lanthanum zirconium arsenide (LaZrAs) in I4/mmm, tetragonal / DFT (r2SCAN) / unit cell volume (Z = 4): 299.4 Å³ / volume per atom: 24.95 Å³
CrSbF6 in R-3 / DFT (PBEsol) / unit cell volume (hexagonal axes, Z = 3): 353.4 Å³
Mg<sub>3</sub>Si<sub>2</sub>GeN<sub>6</sub> in P31m, trigonal / DFT (r2SCAN) / unit cell volume (12 atoms): 133.9 Å³ / volume per atom: 11.16 Å³
intermetallic LiIrAl<sub>2</sub> in Fm-3m, cubic / DFT (PBE) / unit cell volume: 220.2 Å³ / number of atoms in the cell: 16 / volume per atom: 13.76 Å³